Ag2GaAlSe4 (I-4) was studied in HSE06+D3, where its net magnetization equals 0.00 μB/atom. Ag2In4Ga (C2/m) was studied in DFT (r2SCAN) (remark: metallic, and in good metals electrons carry most of the heat), where its K/μ equals 3.81, its P-wave velocity VP equals 3.08 km s⁻¹, its transverse sound velocity equals 1.36 km s⁻¹, its average sound velocity equals 1.53 km s⁻¹, its TD equals 161 K and its amorphous limit of the lattice thermal conductivity equals 0.40 W/mK.